We ran r²SCAN+rVV10 with HSE06 band edges on AgAlSiSe₄ (#82) and found that its p type limit above valence band is 0.24 eV and its n type limit below conduction band is 1.38 eV.
We ran r²SCAN with HSE06 band edges on copper aluminium disulphide (#115) and found that its p type limit above valence band is -0.34 eV and its n type limit below conduction band is 1.24 eV.
When stannite Cu₂BeSnS₄ is calculated with r²SCAN with HSE06 band edges, the p type limit above valence band is -0.01 eV and the n type limit below conduction band is 0.40 eV.
When beta-tricalcium dinitride is calculated with r²SCAN with HSE06 band edges, the p type limit above valence band is 0.53 eV and the n type limit below conduction band is -0.82 eV.
We ran r²SCAN with HSE06 band edges on FePS (P21/c) and found that its p type limit above valence band is 0.69 eV and its n type limit below conduction band is 0.01 eV.
We ran r²SCAN+rVV10 with HSE06 band edges on scandium oxide chloride (#59) (remark: only lower bounds) and found that its p type limit above valence band is 0.86 eV and its n type limit below conduction band is -0.31 eV.
When chalcopyrite zinc germanium diphosphide (#122) is calculated with r²SCAN with HSE06 band edges, the p type limit above valence band is -0.15 eV and the n type limit below conduction band is 0.23 eV.
We ran r²SCAN+rVV10 with HSE06 band edges on BaSe3 (P-421m) and found that its p type limit above valence band is -0.36 eV and its n type limit below conduction band is 0.25 eV.
We ran r²SCAN with HSE06 band edges on β-strontium imide and found that its p type limit above valence band is 1.78 eV and its n type limit below conduction band is 0.65 eV.
When skutterudite IrP3 (Im-3) is calculated with r²SCAN with HSE06 band edges, the p type limit above valence band is -2.14 eV and the n type limit below conduction band is -0.61 eV.
We ran r²SCAN with HSE06 band edges on Cu₂MgSiS₄ (#121) and found that its p type limit above valence band is 0.21 eV and its n type limit below conduction band is 1.78 eV.
When bismuth copper sulfide (Bi₄Cu₄S₉) (#62) is calculated with r²SCAN with HSE06 band edges (remark: only lower bounds), the p type limit above valence band is 0.08 eV and the n type limit below conduction band is 0.67 eV.
When rhombohedral dibismuth triselenide is calculated with r²SCAN+rVV10 with HSE06 band edges, the p type limit above valence band is -0.11 eV and the n type limit below conduction band is -0.31 eV.
When barium aluminum borate difluoride (#190) is calculated with r²SCAN with HSE06 band edges (remark: only lower bounds), the p type limit above valence band is 2.17 eV and the n type limit below conduction band is 1.91 eV.